{"formula": "orthorhombic Cd2ZnSe3", "sg": "Imm2, no. 44", "xc": "r²SCAN", "unit cell volume [Å³]": 319.3, "number of atoms in the cell": 12}
{"formula": "orthorhombic ZrGeO4", "sg": "Cmmm, no. 65", "xc": "SevenNet-0 (machine-learned potential)", "unit cell volume (12 atoms) [Å³]": 138.0, "volume per atom [Å³]": 11.50}
{"formula": "rhombohedral Au8In3Sn", "sg": "R3m, no. 160", "xc": "PET-MAD-S 1.6 (machine-learned potential)", "unit cell volume (hexagonal axes) [Å³]": 740.4, "number of atoms in the cell": 36}
{"formula": "trigonal In2AlP2As", "sg": "P3m1, no. 156", "xc": "LDA", "unit cell volume [Å³]": 286.5, "number of formula units Z": 2, "volume per atom [Å³]": 23.88}
{"formula": "monoclinic Na3Gd(BO3)2", "sg": "P21/c, no. 14", "xc": "r²SCAN", "unit cell volume [Å³]": 568.3, "number of atoms in the cell": 48}
{"formula": "tetragonal Li6NI2Br", "sg": "I4/m, no. 87", "xc": "r²SCAN", "unit cell volume (Z = 2) [Å³]": 395.6}
{"formula": "rhombohedral HfSeH2", "sg": "R3m, no. 160", "xc": "GGA-PBEsol", "unit cell volume (hexagonal axes) [Å³]": 140.5, "number of formula units Z": 3}
{"formula": "monoclinic MgPa2O6", "sg": "C2/c, no. 15", "xc": "HSE", "unit cell volume [Å³]": 440.3, "number of formula units Z": 4}